Computed values

When monoclinic Nb4Si (C2/m, No. 12) is calculated with r²SCAN, the unit-cell volume (160 atoms) is 2742 Å³ and the volume per atom is 17.14 Å³.
We ran r²SCAN on tetragonal Al2Au2Y (I4/mmm, No. 139) and found that its unit cell volume is 196.4 Å³ and its number of atoms in the cell is 10.
We ran r2SCAN+rVV10 on monoclinic Ru3MgSb3 (Pm, No. 6) and found that its unit cell volume is 515.8 Å³, its number of formula units Z is 4 and its volume per atom is 18.42 Å³.
We ran r²SCAN on orthorhombic InYS3 (Pnma, No. 62) and found that its conventional cell volume is 421.4 Å³ and its number of atoms in the cell is 20.
We ran r2SCANh on triclinic Ca15ScSbO48Se15 (P1, No. 1) and found that its unit-cell volume is 1122 Å³ and its number of atoms in the cell is 80.
When LaYLu2O6 (P-3m1) is calculated with GGA-PBE, the unit-cell volume is 157.1 Å³, the number of formula units Z is 1 and the volume per atom is 15.71 Å³.
When rhombohedral FeBiO3 is calculated with GGA-PBE, the cell volume (hexagonal axes, 30 atoms) is 385.0 Å³.
We ran DFT-LDA on GeScGaTe4 (R3m) and found that its unit cell volume (hexagonal axes, 21 atoms) is 562.8 Å³.